Calculated properties

DFT-r2SCAN predicts that monoclinic Zr₂GaS₄ (P2/m) has a formation energy from the elements of -1.48 eV per atom.

DFT-r2SCAN predicts that Zn5Al2S8 (I-4m2) has a formation energy from the elements of -1.06 eV per atom.

DFT-r2SCAN predicts that cubic PtBiS (P2₁3) has a formation energy from the elements of -0.37 eV per atom.

DFT-r2SCAN gives monoclinic Cs₂K₂IrO₄ (C2/m) a formation energy from the elements of -1.36 eV per atom.

DFT-PBEsol predicts that hexagonal Ta₃C₂Si (P6₃/mmc) has a formation energy from the elements of -0.62 eV per atom.

MACE-MPA-0 (machine-learned potential) predicts that trigonal Hf₂Ti₂As (P3̄m1) has a formation energy from the elements of -0.15 eV per atom.

DFT-HSE06 gives K2ZnSiTe4 (I-42m) a formation energy from the elements of -0.72 eV per atom.

DFT-r2SCAN predicts that tetragonal SrCoIrSi₂ (I4̄m2) has a formation energy from the elements of -0.70 eV per atom.

r2SCAN+U predicts that monoclinic WSi₂O₆ (C2/c) has a formation energy from the elements of -2.66 eV per atom.

DFT-r2SCAN predicts that hexagonal LaAuO₂ (P6₃/mmc) has a formation energy from the elements of -2.37 eV per atom.

DFT-r2SCAN gives EuYbCd2Sn2 (P3m1) a formation energy from the elements of -0.61 eV per atom.

optB88-vdW gives monoclinic ordered CaAl₁.₅Ga₀.₅Te₄ (Pm) (remark: doubtful: it includes the strain energy of another functional's geometry) a formation energy from the elements of -0.80 eV per atom.

r2SCANh predicts that monoclinic Li₂Sr₄(O₂)₅ (C2/m) has a formation energy from the elements of -1.91 eV per atom.

r2SCAN+rVV10 gives GeSe2 (Pmc21) (no spin) a formation energy from the elements of -0.26 eV per atom. As measured, GeSe2 (phase not stated) has a formation enthalpy of -93.2 kJ/mol, or -0.322 eV/atom (single crystal, 298.15 K, mean of two discrepant calorimetric methods, uncertainty 12 kJ/mol, fluorine combustion).

PET-OMat-S (machine-learned potential) predicts that orthorhombic CoPt₃Ni₄ (Imm2) has a formation energy from the elements of -0.09 eV per atom.

BEEF-vdW predicts that monoclinic Zr₂PtSe₃STe₂ (Cm) has a formation energy from the elements of -0.85 eV per atom.

r2SCAN+rVV10 predicts that monoclinic MnN₂F₂ (C2/m) has a formation energy from the elements of -1.70 eV per atom.

DFT-HSE06 gives rhombohedral CaZrN₂ (R3̄m) a formation energy from the elements of -1.61 eV per atom.

DFT-PBEsol predicts that orthorhombic ordered In₀.₄Al₀.₆As₀.₆Sb₀.₄ (Imm2) has a formation energy from the elements of -0.21 eV per atom.

DFT-r2SCAN predicts that tetragonal ScNi₂Ge₃ (I4/mmm) has a formation energy from the elements of -0.49 eV per atom.

MS0 predicts that rhombohedral InAu₂Sb (R3̄m) has a formation energy from the elements of -0.17 eV per atom.

DFT-HSE06 gives tetragonal BaCdAu₂Ga (I4̄m2) a formation energy from the elements of -0.51 eV per atom.

DFT (LDA) predicts that rhombohedral MgYScHfO₆ (R3) (remark: doubtful: it includes the strain energy of another functional's geometry) has a formation energy from the elements of -3.71 eV per atom.

PET-MAD-S 1.6 (machine-learned potential) gives monoclinic ordered CaGeTe₁.₅Se₀.₅ (Pm) a formation energy from the elements of -0.97 eV per atom.

DFT-PBEsol gives Al3VC2P2 (P-3m1) a formation energy from the elements of -0.20 eV per atom.

revTPSS predicts that GeTe2 (P41212) (remark: doubtful: it includes the strain energy of another functional's geometry) has a formation energy from the elements of 0.03 eV per atom.

DFT-r2SCAN gives trigonal Lu₂CN₂O₂ (P3̄m1) a formation energy from the elements of -2.39 eV per atom.

DFT-r2SCAN predicts that cubic CsBC₃ClF₉ (P2₁3) has a formation energy from the elements of -1.82 eV per atom.

DFT-r2SCAN gives monoclinic La₃FeAu (C2/m) a formation energy from the elements of -0.26 eV per atom.

r2SCAN+rVV10 predicts that monoclinic Sr₄GeTeI₂ (P2/m) has a formation energy from the elements of -1.51 eV per atom.

DFT-PBEsol gives tetragonal ZnFe₇N₂ (I4/mmm) a formation energy from the elements of -0.01 eV per atom.

DFT-r2SCAN predicts that monoclinic Zn₅BeGa₂Al₁₀O₂₄ (C2) has a formation energy from the elements of -2.78 eV per atom.